Crystal	Space group	System	Method	Remark	Result
WPd5Au4	P4/mmm	-	r2SCAN meta-GGA	-	W–Pd nearest-neighbor distance 2.73 Å; closest Au–Au contact distance 2.81 Å; closest Pd–Pd contact distance 2.81 Å
Ti2ZnN	Cmcm	-	r2SCAN meta-GGA	-	ΔE_f -1.18 eV/atom
TiFe4Pd	F-43m	-	r2SCAN meta-GGA	-	closest Fe–Fe contact distance 2.40 Å; Fe–Pd nearest-neighbor distance 2.82 Å; Ti–Fe nearest-neighbor distance 2.82 Å
Cs2Mn3Cl8	C2/m	-	r2SCAN+U+rVV10	-	m_h* along c 6.2 m_e
BaGd2PdO5	P4/mbm	(001)-oriented surface, outermost layer a half-occupied layer of O, subsurface Gd2O and, on the other side, outermost layer a half-occupied layer of O, subsurface BaPd	r2SCAN meta-GGA	-	average surface formation energy 1.56 J m⁻²; offset of occupied surface levels above the VB edge 0.30 eV; empty surface state depth below E_C 1.30 eV; half the trace of the mean surface stress tensor (tensile positive) -0.6 N/m
YScO2Se	P21/m	fluorine atom occupying a selenium lattice site	r2SCAN with HSE06 band edges	-	zero-phonon transition energy for hole capture by the q = 0 defect 2.58 eV
YCl3	C2/m	holes	r2SCAN with spin–orbit coupling	-	absolute Seebeck coefficient S(T = 300 K) at doping level N = 1e+18 cm⁻³ 618 μV K⁻¹; absolute Seebeck coefficient S(T = 300 K) at doping level N = 1e+19 cm⁻³ 421 μV K⁻¹; absolute Seebeck coefficient S(T = 300 K) at doping level N = 1e+20 cm⁻³ 230 μV K⁻¹; absolute Seebeck coefficient S(T = 300 K) at doping level N = 1e+21 cm⁻³ 84 μV K⁻¹
Pm-3m YAg(110) covered by Fddd TiSi2(111)	-	-	r2SCAN+rVV10	-	work of separation 2.51 J m⁻²; minimum atom–atom distance between film and substrate 2.50 Å; Φ(TiSi2) − Φ(YAg) 1.19 eV
K6Co3Br14	P3	-	r2SCAN+U+rVV10	-	magnetization M 0.05 μB per atom
P-4m2 Si3Ge(112) [diamond structure (110)] grown on I-42d MgGeP2(110)	-	-	r2SCAN+rVV10 with HSE06 band edges	not checked against measurements	band offset VBM(Si3Ge) − VBM(MgGeP2) 1.03 eV; band offset CBM(Si3Ge) − CBM(MgGeP2) -0.23 eV
antiperovskite Ti3AlC	-	-	r2SCAN meta-GGA	-	mean net atomic charge of Ti from Bader analysis 1.25 e; mean net atomic charge of Al from Bader analysis -1.37 e; mean net atomic charge of C from Bader analysis -2.40 e
Ca9Y3Co4O24	P1	-	r2SCAN+U	-	N_V (300 K) 4.1e+20 cm⁻³; splitting between the top valence band and the next same-spin band 0.01 eV; energy separation between the spin-up and spin-down valence-band maxima 0.14 eV